{"compound": "VZr3C4", "space_group": "#221", "method": "PW91", "unit cell volume [Å³]": 96.74, "number of formula units Z": 1}
{"compound": "CaAg2Si2", "space_group": "I4/mmm", "method": "r²SCAN+rVV10", "unit cell volume (10 atoms) [Å³]": 188.2, "volume per atom [Å³]": 18.82}
{"compound": "W8HSe16", "space_group": "#187", "method": "r²SCAN", "conventional cell volume (Z = 1) [Å³]": 522.2, "volume per atom [Å³]": 20.89}
{"compound": "Pd6Ca2Sb", "space_group": "#12", "method": "PET-MAD-S 1.6 (machine-learned potential)", "conventional cell volume (Z = 2) [Å³]": 344.4, "volume per atom [Å³]": 19.13}
{"compound": "V2H", "space_group": "#129", "method": "PBE", "volume of the unit cell (Z = 2) [Å³]": 58.68}
{"compound": "InMg2AgTe4", "space_group": "#7", "method": "r²SCAN", "unit cell volume [Å³]": 543.8, "number of formula units Z": 2, "volume per atom [Å³]": 33.99}
{"compound": "La3Al5O12", "space_group": "Ia-3d", "method": "HSE06+D3", "cell volume V (Z = 8) [Å³]": 1853}
{"compound": "Al6WGe", "space_group": "#149", "method": "r²SCAN", "volume of the conventional unit cell [Å³]": 375.1, "number of formula units Z": 3, "volume per atom [Å³]": 15.63}
{"compound": "MgGaInO4", "space_group": "#74", "method": "optB88-vdW+U", "unit-cell volume (Z = 4) [Å³]": 332.4}
{"compound": "Hf4C2GeZn", "space_group": "P-6m2", "method": "PBEsol+SOC", "unit cell volume [Å³]": 125.6, "number of formula units Z": 1, "volume per atom [Å³]": 15.70}
{"compound": "MgSe", "space_group": "#119", "method": "SOGGA", "volume of the unit cell [Å³]": 104.0, "number of atoms in the cell": 4}
{"compound": "Zn3CdMg2Te6", "space_group": "#156", "method": "PBEsol", "volume of the unit cell [Å³]": 368.4, "number of formula units Z": 1, "volume per atom [Å³]": 30.70}